Simulation summary

crystal	symmetry	method	remark	formation energy [eV/atom]	experiment
Hf3NbRu2	#119	DFT-LDA	doubtful: it includes the strain energy of another functional's geometry	-0.39	-
Ag2Cu4Pd3Sn3	P3m1	DFT (PBEsol)	-	-0.17	-
LiZr2RhIrCuSn2	P3m1	r2SCAN+rVV10	-	-0.57	-
GaSnBi2	#225	HSE06 hybrid DFT	-	0.20	-
InAl5P6	#21	PET-OMAD-S (machine-learned potential)	-	-0.50	-
Na2Se5	#12	DFT (PBEsol)	-	-0.48	-
Pd2Ni2SnGe	#2	r2SCAN meta-GGA	-	-0.34	-
CaMgSb	#139	DFT (PBEsol)	-	-0.77	-
BAsO3	#43	r2SCAN meta-GGA	-	-1.88	-
W2N3I3	Pm	HSE06 hybrid DFT	doubtful: it includes the strain energy of another functional's geometry	0.03	-
TiTaNiAu	#99	r2SCAN meta-GGA	-	-0.34	-
BiScTeO6	#163	r2SCAN meta-GGA	-	-1.96	-
CeMgScN3	Imm2	r2SCAN meta-GGA	-	-1.56	-
CeGdCu2O2Te2	#99	r2SCAN meta-GGA	-	-2.00	-
Hf3Co6Ga2	#229	r2SCAN meta-GGA	-	-0.32	-
KP6	#221	HSE06 hybrid DFT	-	0.52	-
BaPt2GaSn	#129	r2SCAN meta-GGA	-	-0.84	-
CaIrGe2	Cmcm	rev-vdW-DF2	-	-0.59	-
delta-VN	-	MS2	-	-1.16	formation enthalpy -218 kJ/mol (face centred cubic)
CuCr4VOS7	#160	r2SCAN meta-GGA	-	-1.09	-
Mg6Pd5HfBr36	P321	r2SCAN meta-GGA	-	-0.98	-
Hf2Ni2Al	#127	r2SCAN meta-GGA	-	-0.59	-
Pb4GeSn3	#215	r2SCAN+rVV10	-	0.19	-
RaCe2Te3	#164	r2SCAN+rVV10	-	-1.75	-
K4AuOCl	#63	r2SCAN+rVV10	-	-1.20	-
SrCaSn6	#166	r2SCAN meta-GGA	-	-0.36	-
KSrPO4	Pnma	r2SCAN meta-GGA	-	-2.91	-
C16H16O5	#4	r2SCAN+rVV10	-	-0.29	-
Ca8Au2In	C2/m	r2SCAN meta-GGA	-	-0.45	-
TaReS2Se2	#156	HSE06+D3(BJ)	-	-0.71	-
Ni3GeTe4	#121	r2SCAN meta-GGA	-	-0.09	-
Hg4CdS5	R3m	DFT-LDA	doubtful: it includes the strain energy of another functional's geometry	-0.31	-